First-principles data

| Formula | Space group | Method | Remark | Result |
|---|---|---|---|---|
| Ni₃PtFe₂Re₄ | P4mm | DFT-PBEsol | another spin order may be lower | total magnetic moment 4.26 μB per formula unit |
| CoFeYP₂ | I-4m2 | DFT-r2SCAN | - | total spin moment 0.00 μB per formula unit |